Computed values

Compound  Theory  Remark  Result
amorphous germanium-antimony-selenium (21 at.% Ge, 6 at.% Sb and 73 at.% Se)  r2SCAN+rVV10  a learned potential made the glass  average Z*(Ge) 2.40 e; average Z*(Sb) 2.44 e; average Z*(Se) -0.90 e
amorphous Al<sub>22</sub>Ba<sub>10.2</sub>Si<sub>6.5</sub>B<sub>2</sub>O<sub>59.3</sub>  r2SCAN+rVV10  a learned potential made the glass  average Z*(Al) 2.57 e; average Z*(B) 2.10 e; average Z*(Ba) 2.61 e; average Z*(O) -1.81 e; average Z*(Si) 3.04 e